| Compound | Space group | System | Method | Remark | Result |
|---|---|---|---|---|---|
| AlCdNaCl₆ | No. 149 | - | r2SCAN+rVV10 | - | absolute value of eQV_zz/h at the chlorine nucleus 20.6 MHz; highest zero-field quadrupole resonance frequency of the Cl nuclei 11.3 MHz |
| kurgantaite (SrCaB₅O₉Cl·H₂O) | - | - | r²SCAN | signs depend on the cell's orientation | linear electrooptic coefficient r42 (electronic only) 0.21 pm/V; linear electrooptic coefficient r12 (electronic only) -0.17 pm/V; linear electrooptic coefficient r62 (electronic only) -0.25 pm/V; linear electrooptic coefficient r51 (electronic only) 0.37 pm/V; linear electrooptic coefficient r32 (electronic only) -0.08 pm/V; linear electrooptic coefficient r13 (electronic only) 0.36 pm/V |
| WSnCu₆S₈ | No. 216 | - | r²SCAN | - | mean Bader effective charge QB of Cu 0.54 e; mean Bader effective charge QB of Sn 1.53 e; mean Bader effective charge QB of W 1.54 e; mean Bader effective charge QB of S -0.79 e |
| V₂CaO₆ | No. 162 | - | r²SCAN | - | basal-plane hole effective mass 2.4 mₑ; c-axis hole effective mass 1.7 mₑ |
| ZrHfPt | P4/nmm | - | r²SCAN | - | lowest zone-center optical phonon frequency (negative if imaginary) 69.10 cm-1 |
| VNb₃Te₆ | No. 182 | - | r2SCAN+rVV10 | - | closest V–Te contact distance 2.73 Å; closest Nb–Te contact distance 2.79 Å |
| Al2CS | P-4m2 | F on S's site, in the growth that favours it most | r2SCAN with HSE06 band edges | - | E_f(q = +1, EF = E_VBM) -0.17 eV; E_f(q = 0, EF = E_VBM) 0.97 eV |
| CoSi₂/Si(110) stack, with Al segregation | - | - | r²SCAN | - | specific interfacial energy 1.00 J/m^2 |